DFT results

Q: What does vdW-DF-cx, for its lowest face give for BiSb in I4mm?
A: The E_surf is 0.34 J/m2 and the work function Φ is 4.33 eV.

Q: What does VASP (PBE) give for P in Si(001) exposed to H at Δμ_H = −0.38 eV?
A: The specific surface energy is 0.645 J/m2, the chemical potential Δμ at clearing is -0.947 eV and the distance from a phase boundary is 0.26 eV.

Task: estimate the r2SCAN, for its lowest face result for ZrS in P4/nmm.
Answer: E_surf 0.35 J/m2 and work function Φ 3.35 eV